DFT results

The (111) face of Ni4ScGe2 [P4_2/mnm, tetragonal] (no spin) was studied in r2SCAN meta-GGA, where its electron work function equals 4.16 eV.
Within PET-OMat-S (machine-learned potential), LiNi2As2 [Fmmm] is found to have a volume per atom of 15.6 A^3/atom.
Y2O3-HfO2-Ta2O5 glass (molar ratio 38.3:43.8:18) was studied in r2SCAN+rVV10 (remark: a learned potential made the glass), where its harmonic cV at 100 K equals 0.143 J/g·K, its harmonic cV at 150 K equals 0.214 J/g·K, its harmonic cV at 200 K equals 0.267 J/g·K, its harmonic cV at 250 K equals 0.306 J/g·K, its harmonic cV at 300 K equals 0.334 J/g·K and its harmonic cV at 400 K equals 0.370 J/g·K.
Valence-band holes in Zn2CdMg2Te5 [I-4m2, tetragonal] was studied in r2SCAN + SOC, where its Seebeck coefficient at 300 K and a carrier concentration of 1e+18 cm⁻³ equals 466 μV/K, its Seebeck coefficient at 300 K and a carrier concentration of 1e+19 cm⁻³ equals 279 μV/K, its Seebeck coefficient at 300 K and a carrier concentration of 1e+20 cm⁻³ equals 131 μV/K and its Seebeck coefficient at 300 K and a carrier concentration of 1e+21 cm⁻³ equals 34 μV/K.